Calculated properties

PET-OMAD-S+D3(BJ) (machine-learned potential) gives InGa3Al2N6 in P3m1 a cell volume V (12 atoms) of 138.2 Å³.
AM05 predicts that NiPt in R-3m has a cell volume V (hexagonal axes, Z = 3) of 77.60 Å³.
rev-vdW-DF2 predicts that FeV2Se5 in Cmcm has a cell volume V of 630.7 Å³ and a number of formula units Z of 4.
r2SCAN+rVV10 gives CoMnPN3 in P21 a cell volume V (Z = 2) of 125.6 Å³.
AM05 gives CaNbO3 in R-3c a cell volume V (hexagonal axes, 30 atoms) of 369.4 Å³ and a volume per atom of 12.31 Å³.
r2SCAN gives orthorhombic lanthanum chromium oxide a cell volume V (20 atoms) of 234.8 Å³.
MACE-MPA-0 (machine-learned potential) predicts that Zn2ScIn3O8 in R-3m has a cell volume V (hexagonal axes) of 545.9 Å³ and a number of atoms in the cell of 42.
r2SCAN gives Mn2WGe in I4/mmm a cell volume V of 113.4 Å³, a number of atoms in the cell of 8 and a volume per atom of 14.17 Å³.